DFT results

Task: estimate the r2SCAN with HSE06 band edges result for an erbium substitutional on barium in rhombohedral BaZr(BO3)2 (barium zirconium borate) (R-3).
Answer: number of unpaired electrons outside 4f shells in charge state +1 0.00, number of unpaired electrons outside 4f shells in charge state 0 1 and number of unpaired electrons outside 4f shells in charge state -1 0.00

Task: estimate the r2SCAN with HSE06 band edges result for a native erbium interstitial in orthorhombic CuErS2 (Pnma).
Answer: number of unpaired electrons outside 4f shells in charge state +3 0.00, number of unpaired electrons outside 4f shells in charge state +2 1, number of unpaired electrons outside 4f shells in charge state +1 0.00 and number of unpaired electrons outside 4f shells in charge state 0 1